| Compound | Space group | Functional | Remark | ΔH_mix relative to Ba3PbO5 (P-43m) and Sr3PbO5 (P-43m) [meV/atom] |
|---|---|---|---|---|
| Ba2SrPbO5 | P-42m, tetragonal | WC | doubtful: it includes the strain energy of another functional's geometry | 0.850 |